Computed values

With DFT-r2SCAN, we obtain for InNi6Y12 (space group Im-3) a ΔE_hull of 0.0 meV per atom, a cohesive energy Ec of 4.54 eV/atom, an electronic density of states at the Fermi level N(EF) of 0.89 per eV per atom, a bare electronic specific heat coefficient γ of 39.7 mJ/(mol K²) and a density of 5.53 g/cm^3.

Calculations on Ba2CeScO6 (space group I4/m) with DFT-r2SCAN yield a ΔE_hull of 72 meV per atom, a cohesive energy Ec of 6.13 eV/atom, an electronic density of states at the Fermi level N(EF) of 0.55 per eV per atom, a bare electronic specific heat coefficient γ of 12.9 mJ/(mol K²) and a density of 5.87 g/cm^3.

Calculations on ordered Zr0.5Ti0.5Au3 (space group C2/m) with DFT-r2SCAN yield a ΔE_hull of 79 meV per atom, a cohesive energy Ec of 4.26 eV/atom, an electronic density of states at the Fermi level N(EF) of 0.46 per eV per atom, a bare electronic specific heat coefficient γ of 4.36 mJ/(mol K²), a density of 15.49 g/cm^3 and a SOC-corrected formation energy of -0.422 eV/atom.

With PBEsol+DMFT, we obtain for NiHfSi2 (space group P21/m) a γel of 1.660 mJ/(mol K²).

With PBEsol+DMFT, we obtain for ordered TiSe0.5S0.5 (space group P-3m1) a γel of 4.436 mJ/(mol K²).

Calculations on Ti6NiAs2 (space group P-62m) with PBEsol+DMFT yield a γel of 22.500 mJ/(mol K²).

Calculations on Ir2Mg2B (space group Cmmm) with DFT-r2SCAN yield a ΔE_hull of 44 meV per atom, a cohesive energy Ec of 5.30 eV/atom, an electronic density of states at the Fermi level N(EF) of 0.15 per eV per atom, a bare electronic specific heat coefficient γ of 1.80 mJ/(mol K²), a density of 10.3 g/cm^3 and a SOC-corrected formation energy of -0.504 eV/atom.

With DFT-r2SCAN, we obtain for PaCeSe2 (space group R-3m) a cohesive energy Ec of 5.58 eV/atom, an electronic density of states at the Fermi level N(EF) of 0.95 per eV per atom, a bare electronic specific heat coefficient γ of 8.96 mJ/(mol K²), a density of 8.53 g/cm^3 and a SOC-corrected formation energy of -1.721 eV/atom.

Calculations on GaInMgTe4 (space group I-4) with r²SCAN+rVV10 yield a vibrational entropy S_vib at T = 50 K of 56.0 J/(mol K), a vibrational entropy S_vib at T = 100 K of 128.1 J/(mol K), a vibrational entropy S_vib at T = 200 K of 229.6 J/(mol K), a vibrational entropy S_vib at T = 298 K of 294.7 J/(mol K), a vibrational entropy S_vib at T = 600 K of 414.4 J/(mol K) and a vibrational entropy S_vib at T = 1000 K of 502.6 J/(mol K).

Calculations on Cu2Ni12PtAl (space group I4/mmm) with PBEsol+DMFT yield a γel of 167.5 mJ/(mol K²).

Calculations on L11 PdPt with PBEsol+DMFT yield a γel of 8.302 mJ/(mol K²).

Calculations on AgSnP14 (space group Pnma) with DFT-r2SCAN yield a cohesive energy Ec of 3.36 eV/atom, an electronic density of states at the Fermi level N(EF) of 0.25 per eV per atom, a bare electronic specific heat coefficient γ of 9.6 mJ/(mol K²), a density of 3.12 g/cm^3 and a SOC-corrected formation energy of -0.018 eV/atom.

Calculations on TiMoS4 (space group Pm) with PBEsol+DMFT yield a γel of 10.476 mJ/(mol K²).

With DFT-r2SCAN, we obtain for Pd2CuAs (space group Fm-3m) a ΔE_hull of 91 meV per atom, a cohesive energy Ec of 3.93 eV/atom, an electronic density of states at the Fermi level N(EF) of 0.38 per eV per atom, a bare electronic specific heat coefficient γ of 3.56 mJ/(mol K²) and a density of 10.15 g/cm^3.

With DFT-r2SCAN, we obtain for SnInMg14 (space group P4/mmm) a ΔE_hull of 29 meV per atom, a cohesive energy Ec of 1.90 eV/atom, an electronic density of states at the Fermi level N(EF) of 0.34 per eV per atom, a bare electronic specific heat coefficient γ of 13.0 mJ/(mol K²), a density of 2.65 g/cm^3 and a SOC-corrected formation energy of -0.048 eV/atom.

Calculations on Al4Au2YSi (space group P4/nmm) with DFT-r2SCAN yield a ΔE_hull of 0.0 meV per atom, a cohesive energy Ec of 4.36 eV/atom, an electronic density of states at the Fermi level N(EF) of 0.18 per eV per atom, a bare electronic specific heat coefficient γ of 3.52 mJ/(mol K²), a density of 6.97 g/cm^3 and a SOC-corrected formation energy of -0.641 eV/atom.

Calculations on hafnium dodecaboride (HfB12) (space group Fm-3m) with DFT-r2SCAN yield a vibrational entropy S_vib at T = 50 K of 9 J/(mol K), a vibrational entropy S_vib at T = 100 K of 29 J/(mol K), a vibrational entropy S_vib at T = 200 K of 77 J/(mol K), a vibrational entropy S_vib at T = 298 K of 130 J/(mol K), a vibrational entropy S_vib at T = 600 K of 281 J/(mol K) and a vibrational entropy S_vib at T = 1000 K of 425 J/(mol K).

With PBEsol+DMFT, we obtain for the SnNiSb2 (11-20) surface (space group P3m1) (film thickness 4.1 Å) a γel of 7.852 mJ/(mol K²).

Calculations on AlCo2Zr2 (space group C2/m) with PBEsol+DMFT yield a γel of 13.150 mJ/(mol K²).

With PBEsol+DMFT, we obtain for PtNb (space group P4/nmm) (at the lattice parameters of WPt) a γel of 3.044 mJ/(mol K²).

Calculations on Al6Ba5 (space group P-6m2) with DFT-r2SCAN yield a ΔE_hull of 20 meV per atom, a cohesive energy Ec of 3.15 eV/atom, an electronic density of states at the Fermi level N(EF) of 0.51 per eV per atom, a bare electronic specific heat coefficient γ of 13.3 mJ/(mol K²) and a density of 3.92 g/cm^3.

Calculations on Co2U (space group Fd-3m) with DFT-r2SCAN yield a ΔE_hull of 10 meV per atom, a cohesive energy Ec of 5.06 eV/atom, an electronic density of states at the Fermi level N(EF) of 0.85 per eV per atom, a bare electronic specific heat coefficient γ of 6.00 mJ/(mol K²), a density of 14.5 g/cm^3 and a SOC-corrected formation energy of -0.128 eV/atom. Experiment gives Co2U (Fd-3m) a Sommerfeld coefficient of 35.4 mJ/(mol K²) (enhanced by spin fluctuations, fit with T^3 lnT term below 6 K, specific heat) and a density of 13.83 g/cm³ (C15).

With DFT-r2SCAN, we obtain for AgNi2VS4 (space group P-42m) a vibrational entropy S_vib at T = 50 K of 37.6 J/(mol K), a vibrational entropy S_vib at T = 100 K of 88.8 J/(mol K), a vibrational entropy S_vib at T = 200 K of 179.2 J/(mol K), a vibrational entropy S_vib at T = 298 K of 245.6 J/(mol K), a vibrational entropy S_vib at T = 600 K of 376.8 J/(mol K) and a vibrational entropy S_vib at T = 1000 K of 476.8 J/(mol K).

Calculations on AgPdCa3 (space group P21/c) with DFT-r2SCAN yield a ΔE_hull of 36 meV per atom, a cohesive energy Ec of 3.06 eV/atom, an electronic density of states at the Fermi level N(EF) of 0.54 per eV per atom, a bare electronic specific heat coefficient γ of 6.40 mJ/(mol K²) and a density of 3.95 g/cm^3.

Calculations on MnYBr (space group P-3m1) with r²SCAN+rVV10 yield a ΔE_hull of 27 meV per atom, a cohesive energy Ec of 4.09 eV/atom, an electronic density of states at the Fermi level N(EF) of 0.29 per eV per atom, a bare electronic specific heat coefficient γ of 2.04 mJ/(mol K²) and a density of 4.94 g/cm^3.

Calculations on bulk Cu7In3 with DFT-r2SCAN yield an excess volume relative to the pure elements of -9.40 %, a formation energy relative to the pure elements of -36.6 kJ/mol and an energy with respect to the most stable combination of other phases of -15.3 kJ/mol.

With DFT-r2SCAN, we obtain for Mo15V (space group Cmmm) a ΔE_hull of 0.0 meV per atom, a cohesive energy Ec of 5.60 eV/atom, an electronic density of states at the Fermi level N(EF) of 0.50 per eV per atom, a bare electronic specific heat coefficient γ of 18.7 mJ/(mol K²) and a density of 9.99 g/cm^3.

With r²SCAN, harmonic, we obtain for Be2SiO4 (space group I-42d) a r2SCAN first phonon gap ω_top/ω_bottom (no gap = 1) of 1, a zero-point energy (ZPE) calculated with r2SCAN of 110.3 meV per atom and a vibrational entropy S_vib at 298 K (r2SCAN) of 60.2 J/(mol K). Experiment gives Be2SiO4 (phenakite, R-3) a standard entropy of 64.5 J/(mol K) (298.15 K).

With DFT-PBEsol, we obtain for Pt3Nb (space group P4/mmm) a minimum optical phonon frequency ω_min at the Γ point (imaginary modes negative) of 82.70 1/cm, a coefficient of linear expansion at 300 K averaged over the three principal axes of 8.188 10⁻⁶/K, a Grüneisen constant γ at 300 K of 2.467, an isobaric heat capacity at 300 K of 99.84 J/(mol K) and a S(298.15 K) of 151.84 J/(mol K).

Calculations on Au6PdSc (space group C2/m) with DFT-r2SCAN yield a ΔE_hull of 30 meV per atom, a cohesive energy Ec of 3.96 eV/atom, an electronic density of states at the Fermi level N(EF) of 0.37 per eV per atom, a bare electronic specific heat coefficient γ of 7.04 mJ/(mol K²), a density of 15.94 g/cm^3 and a SOC-corrected formation energy of -0.391 eV/atom.

Calculations on Ca2Ni3CuGa4 (space group P-4m2) with DFT-r2SCAN yield a ΔE_hull of 51 meV per atom, a cohesive energy Ec of 3.75 eV/atom, an electronic density of states at the Fermi level N(EF) of 0.51 per eV per atom, a bare electronic specific heat coefficient γ of 12.0 mJ/(mol K²) and a density of 5.96 g/cm^3.

With DFT-r2SCAN, we obtain for Na2CuN4O12 (space group P21/c) a vibrational entropy S_vib at T = 50 K of 51 J/(mol K), a vibrational entropy S_vib at T = 100 K of 148 J/(mol K), a vibrational entropy S_vib at T = 200 K of 300 J/(mol K), a vibrational entropy S_vib at T = 298 K of 412 J/(mol K), a vibrational entropy S_vib at T = 600 K of 656 J/(mol K) and a vibrational entropy S_vib at T = 1000 K of 870 J/(mol K).